Computed values

Task: estimate the r²SCAN result for MnAl6 [Cmcm].
Answer: mean linear thermal expansion at 300 K 16.1 ppm/K, fully quasi harmonic thermal expansion at 300 K 17.4 ppm/K, electrons part of thermal expansion 0.1 ppm/K, mean Gruneisen parameter at 300 K 1.75, thermal pressure at 300 K 4.2 MPa/K and zero point swelling 0.93 % of volume